Simulation summary

[r²SCAN with HSE06 band edges] rhombohedral ordered Mg0.5Cd0.5O (R-3m), substitutional indium on the cadmium site, at the chemical potential limit most favorable to the defect: formation energy with Fermi level at valence band top (charge +1) = -2.38 eV, formation energy with Fermi level at valence band top (charge 0) = 0.54 eV
[r²SCAN] monoclinic Na3SbO4(10-1) surface (P2/c): surface energy = 0.67 J/m2
[r²SCAN+U] tetragonal potassium barium plutonium oxide KBaPuO4 (I4mm): nearest neighbours (Pu–O) = 2.02 Å, nearest neighbours (Ba–O) = 2.58 Å, nearest neighbours (K–O) = 2.65 Å
[derived from AMSET without the carriers' screening of phonons (r²SCAN's bands fitted to HSE06's, with spin-orbit coupling), and from the phonons' Boltzmann equation (r²SCAN+rVV10)] trigonal ZnMgAsBr (P-3m1), temperature: 300: peak figure of merit with electrons at 900 K for the lattice scaled from 300 K = 1.27
[r²SCAN] La3Au4Al7 (C2/m) (remark: metallic, and in good metals electrons carry most of the heat): bulk over shear modulus = 1.82, longitudinal sound speed = 4.48 km/s, transverse sound speed = 2.52 km/s, mean sound speed = 2.81 km/s, Debye temperature = 304 K, minimum lattice thermal conductivity = 0.70 W/(m K)
[SOGGA] orthorhombic ordered Mg0.5Cd0.5Te (Amm2): volume = 33.2 Å³/atom
[HSE06] tetragonal Ti2MoCu intermetallic (P4/mmm): volume = 15.2 Å³/atom
[PBEsol] Hg4MnTe4Se (I-4): largest atomic moment = 3.98 μB, magnetisation = 0.00 T, size of the spin polarisation at Fermi level = 0.00 %, lead of parallel spins over the best other order = -44 meV per magnetic atom
[r²SCAN+U shifted to the HSE06 gap] tetragonal manganese gallium oxide MnGa2O4 (I-4): onset of direct absorption at 1 per μm = 3.21 eV, calculated onset above band gap = 0.22 eV, onset of direct absorption at 10 per μm = 5.07 eV, direct absorption at 589 nm = 0.00 per μm, efficiency of an ideal solar cell 0.5 μm thick by direct absorption = 3.0 %
[r²SCAN] tetragonal LaSc3Ag4 intermetallic (P4/mmm): absorption of a small sphere in water (400 to 700 nm) = 26 μm²/μm³, absorption of a small sphere in water (700 to 1350 nm) = 7.8 μm²/μm³
[HSE06 with spin–orbit coupling] InTeSe3 (P21/m), electrons: Seebeck coefficient at 900 K (doping 1e+18 per cm³) = 13 μV/K, Seebeck coefficient at 900 K (doping 1e+19 per cm³) = 12 μV/K, Seebeck coefficient at 900 K (doping 1e+20 per cm³) = 9 μV/K, Seebeck coefficient at 900 K (doping 1e+21 per cm³) = -10 μV/K
[r²SCAN+rVV10] trigonal aluminum carbide AlC (P3m1): density = 2.79 g/cm³, energy above competing phases = 188 meV/atom, cohesive energy = 5.74 eV/atom, states at Fermi level = 0.15 per eV per atom
[r²SCAN] tetragonal V4WIr5 intermetallic (P4/mmm): states at the Fermi level = 0.83 per eV per atom
[r²SCAN] V2RhPt (P4/mmm): bulk modulus = 224 GPa
[r²SCAN] La6Ga2Sn (Immm): Curie Weiss temperature = 10 K
[r²SCAN+rVV10] rhombohedral C21H30AgF6Sb (R3): electron density of states mass = 2.6 m_e, effective density of conduction states at 300 K = 1.1e+20 per cm³, distance to the next conduction band = 0.98 eV, hole mass = 8.6 m_e, hole density of states mass = 9.2 m_e, effective density of valence states at 300 K = 7e+20 per cm³
[r²SCAN] orthorhombic FeRu5 intermetallic (Amm2): elastic constant (C11) = 581 GPa, elastic constant (C12) = 156 GPa, elastic constant (C13) = 175 GPa, elastic constant (C22) = 531 GPa, elastic constant (C23) = 179 GPa, elastic constant (C33) = 513 GPa
[PBEsol] Pd (Fm-3m): lattice constant a = 3.873 Å, density = 12.17 g/cm³, mean distance to the nearest neighbour = 2.739 Å [observed: a = 3.89 Å (fcc), density 12.02 g/cm³ (cubic, 293 K)]
[r²SCAN] BiNiO3 (P21/c): shear modulus = 69 GPa, Young's modulus = 179 GPa
[r²SCAN] cubic Na3PS3 (P213): distance to the next valence band = 0.00 eV
[r²SCAN with HSE06 band edges] stannite-type SnCdCu2S4, vacancy on the sulfur sublattice, at the chemical potential limit most favorable to the defect (remark: further charges may be stable): formation energy with Fermi level at valence band top (charge 0) = 0.90 eV
[r²SCAN] Ni4Ga3Al (R3): formation energy = -0.46 eV/atom
[r²SCAN with HSE06 band edges] NbS on top of 6H-SiC (000-1) (remark: this method failed its lab check): electron barrier = 1.46 eV, hole barrier = 1.45 eV
[r²SCAN+D3(BJ)] rhombohedral magnesium tin bromide MgSnBr6 (R-3), +1.5% (0001) biaxial strain (remark: without LO-TO splitting): highest zone-center phonon = 225 cm-1
[r²SCAN+rVV10] tetragonal copper zinc iron telluride CuZn2FeTe4 (I-42m): shear modulus = 20 GPa, Young's modulus = 55 GPa
[HSE06] Pb3Zn5S6Te2 (P3m1): volume = 27.3 Å³/atom
[r²SCAN] Rb2TiHF7 (P21/m): energy above hull = 1 meV/atom, cohesive energy = 4.53 eV/atom, density = 3.30 g/cm³
[r²SCAN+rVV10] trigonal C4H12Cl9NW3 (P-3m1): electrons per atom (filled shells, C 2p) = 3.1, band centre from the valence band top (filled shells, C 2p) = -6.32 eV, electrons per atom (filled shells, Cl 3p) = 5.3, band centre from the valence band top (filled shells, Cl 3p) = -4.20 eV
[r²SCAN] baddeleyite (ZrO2), pair made of substitutional gallium on the zirconium site and fluorine in an interstitial position (remark: F_i can rearrange into a lower defect): binding energy (positive if they attract) (Ga_Zr(-1) + F_i(-1) → Ga_Zr–F_i(-2)) = 0.21 eV
[r²SCAN] Ca2AuGa5 (Cmcm): interband ε2 (3 eV) = 17, interband ε2 (5 eV) = 4.8
[r²SCAN] orthorhombic hafnium titanium nitride HfTi2N (Cmmm): phonon energy below which half of the resistivity at 77 K lies = 17 meV
[r²SCAN] CsCl-type PdCa (Pm-3m): resistivity at 300 K = 7.3 μΩ cm